According to r²SCAN+U, trigonal Ba3Bi2FeO9 in No. 164 has a net moment of 0.0 μB/atom.
According to r²SCAN, C14 Laves phase KAu2 in No. 194 has a rms displacement along one axis at 298 K (K) of 0.122 Å and a rms displacement along one axis at 298 K (Au) of 0.109 Å.